DFT (r2SCAN) run on Ba2ZnO3 (Imm2) finished: volume of the unit cell = 211.9 Å³, number of atoms in the cell = 12, volume per atom = 17.66 Å³